K4NpPu3O8 [R-3m, #166] / r²SCAN / E_form: -2.72 eV/atom
PbHfN2 [P4/nmm, #129] / r²SCAN / E_form: -0.94 eV/atom